Computed values

We ran r2SCAN on Lu on the Y site in CuY₂Mg₃ (R3̄m) (1/8 substitution) and found that its N(E) within ~0.4 eV of E_F is 0.801 states/eV per atom.
When GaPt₃La₄ (Pmm2) is calculated with r2SCAN, the Fermi-level density of states is 0.74 per eV per atom.
We ran r2SCAN on In₃Ti₄Zr (P4/mmm) and found that its absorptive part of the interband relative permittivity at 0.5 eV is 61, its absorptive part of the interband relative permittivity at 0.75 eV is 65, its absorptive part of the interband relative permittivity at 1 eV is 39, its absorptive part of the interband relative permittivity at 1.25 eV is 37, its absorptive part of the interband relative permittivity at 1.5 eV is 24 and its absorptive part of the interband relative permittivity at 2 eV is 20.
We ran r2SCAN+rVV10 with HSE06 band edges on Cmcm AgCuS(010) on Fm-3m NaCl(100) and found that its valence band offset ΔE_v (positive if lower in NaCl) is 1.87 eV and its conduction band offset ΔE_c (positive if lower in NaCl) is -3.69 eV.
When Ca₂BaF₆ (C2/m) (T/K = 300) is calculated with r2SCAN, the heat-carrier mean free path (median) is 8.8 nm, the median v_g (heat carriers) is 2.4 km s⁻¹ and the median lifetime of heat-carrying phonons is 3.5 ps.
We ran r2SCAN on AuCu₂Pd₉ (P4/mmm) and found that its (ρλ)_max (worst transport axis) is 8.75 ×10⁻¹⁶ Ω m² and its spin polarization of the current is 2 %.
We ran r2SCAN on HfFe₂CdAg₄O₈ (C2/m) and found that its magnetic moment per atom is 0.00 μ_B/atom.
When CoCsS₂ (C2/m) is calculated with r2SCAN+rVV10, the volume is 27.3 A^3/atom.
When W on amorphous SiO2 is calculated with r2SCAN with HSE06 band edges (remark: a learned potential made the glass; doubtful), the Schottky barrier Φ_p is 5.00 eV.
When electrons in BiP5 (P21/m) is calculated with r2SCAN + spin-orbit coupling (remark: The undoped crystal's own electrons and holes change the coefficient by 10 μV/K or more up to 10²⁰ per cm³ at 300 K, up to 10²⁰ at 600 K and up to 10²¹ at 900 K, and the second set's often at heavier doping and lower temperature too. Those values hang on the overlap, and on giving electrons and holes the same relaxation time. r2SCAN can close a real gap. HSE06 gives these bands no gap), the S at carrier concentration 1e+18 cm⁻³ and T = 900 K is -3 μV/K, the S at carrier concentration 1e+19 cm⁻³ and T = 900 K is -5 μV/K, the S at carrier concentration 1e+20 cm⁻³ and T = 900 K is -19 μV/K and the S at carrier concentration 1e+21 cm⁻³ and T = 900 K is -67 μV/K.
When Ag2GeTe2S (Cmc21) is calculated with B1WC, the calculated bandgap energy is 0.73 eV.
We ran r2SCAN on Ba3OsO7 (P4/mbm) and found that its magnetic moment per atom is 0.00 μ_B/atom.